Simulation summary

* VMoN2 [Imm2]: DFT-PBEsol density ρ 7.940 g/cm³, nearest-neighbor distance averaged over all atoms 2.098 Å, cell parameter a 2.791 Å, b-axis lattice constant 5.434 Å, c lattice constant 4.824 Å, mean bond length between the V site and its 6 nearest neighbours 2.103 Å
* FeNi3Si2 [P-3m1], double counting: fixed, kelvin: 600: PBEsol+DMFT at 600 K with a fixed double counting smaller of the magnetic-ion shares of the valence and conduction band edge states in DMFT, taken as 0 when no gap exists or a wide band sets it 0.0 %
* HfSbTe [Immm]: r2SCAN+D4 density ρ 9.41 g/cm³, ΔE vs. competing phases -14 meV atom⁻¹, DOS at EF 0.15 per eV per atom
* Be2SiO4 [R-3]: r2SCAN+rVV10 formation enthalpy -3.1 eV/atom [measured: formation enthalpy = -512.5 kcal/mol (phenacite, 298 K)]
* Rb2Ni5Se5 [Pmmm]: DFT-r2SCAN maximum atomic magnetic moment μ_max 0.46 μB, spontaneous magnetization 0.00 T, unsigned degree of spin polarisation at EF 0.0 %, FM stabilisation energy against the most favourable competing order -16 meV per magnetic atom
* Li4BiSe2I3 [R-3m]: r2SCAN+D4 formation enthalpy -1.1 eV/atom
* TbNi3CuZn [R3m]: DFT-PBEsol density ρ 9.58 g/cm³, DOS at EF 0.41 per eV per atom
* YCo2B2 [P-1], spin polarization neglected: DFT-PBE formation enthalpy -0.5 eV/atom
* CsZnAs [P4/nmm], temperature: 300: Boltzmann equation in PET-MAD, on a structure that the potential relaxed and DFT didn't off-diagonal share of the lattice thermal conductivity at 300 K in an MLIP-based BTE calculation 6 %, four-phonon scattering fraction for heat-carrying phonons at 300 K (BTE, MLIP) 17 %, MFP below which phonons contribute 50% of κ_lat at 300 K (ML potential, BTE) 13.9 nm
* RbNa5 [P-3m1]: DFT-PBEsol B0 5 GPa
* MoP3S2 [P-3m1]: r2SCAN+rVV10 B0 44 GPa
* ZnSO4 [Cmcm], ion: H, by: interstitial, directions: 1: r2SCAN (on a learned potential's structures, which DFT didn't relax again where its forces were small, with any size correction from that potential's own relaxations) H interstitial migration barrier 0.18 eV